Computed values

Calculations on Ca2 F3 La1 O4 [Cmcm, orthorhombic] with DFT-r2SCAN yield a conventional cell volume of 535.2 Å³ and a number of formula units Z of 4.
Calculations on Ba2 Bi1 P1 Sr1 [P-6m2, hexagonal] with r²SCANh yield a volume of the conventional unit cell (Z = 1) of 198.5 Å³.
Calculations on HgPuH2Cl8 [P-1] with r²SCAN+rVV10 yield a cell volume V (12 atoms) of 300.6 Å³ and a volume per atom of 25.05 Å³.
With DFT-r2SCAN, we obtain for barium metaniobate [Pbam, orthorhombic] a unit cell volume (Z = 2) of 250.2 Å³ and a volume per atom of 13.90 Å³.
With DFT-HSE06, we obtain for Ga2 Mg2 N1 P1 [Imma, orthorhombic] a conventional cell volume (Z = 4) of 397.0 Å³.
Calculations on C3 Ge2 Pb3 Sn2 [R3m, rhombohedral] with SevenNet-0 (machine-learned potential) yield a unit cell volume (hexagonal axes, 30 atoms) of 669.1 Å³ and a volume per atom of 22.30 Å³.
With BEEF-vdW, we obtain for gamma-titanium monoaluminide [P4/mmm, tetragonal] a volume of the unit cell of 32.36 Å³ and a number of atoms in the cell of 2.
With DFT-HSE06, we obtain for Al2 In1 P2 Sb1 [Imm2, orthorhombic] a cell volume of 297.1 Å³ and a number of atoms in the cell of 12.
Calculations on potassium triborate [P2<sub>1</sub>/c, monoclinic] with revTPSS yield a unit-cell volume of 1345 Å³, a number of formula units Z of 12 and a volume per atom of 12.45 Å³.
With DFT-PBEsol, we obtain for TiTaGe2Si2 [F222] a volume of the unit cell of 356.4 Å³ and a number of atoms in the cell of 24.
Calculations on Cu2 Se5 Sr2 Ti1 [C2/m, monoclinic] with DFT-PBEsol yield a cell volume V (Z = 2) of 440.3 Å³.
Calculations on Rb2KOCl [Cmcm] with r²SCAN+D4 yield a unit-cell volume (Z = 4) of 574.8 Å³.